{"compound": "monoclinic TaNb₂AsO₁₀", "space_group": "Pm", "method": "GGA-PBE", "cell volume V [Å³]": 229.7, "number of atoms in the cell": 14, "volume per atom [Å³]": 16.40}
{"compound": "orthorhombic Pb₄SSe₂Te", "space_group": "F222", "method": "PET-MAD-S 1.6 (machine-learned potential)", "unit-cell volume [Å³]": 972.1, "number of formula units Z": 4}
{"compound": "ScZnRhO4", "space_group": "Imma", "method": "HSEsol", "volume of the conventional unit cell [Å³]": 308.3, "number of formula units Z": 4}
{"compound": "trigonal Al₂NP", "space_group": "P3m1", "method": "GGA-PBE", "unit-cell volume [Å³]": 61.27, "number of atoms in the cell": 4, "volume per atom [Å³]": 15.32}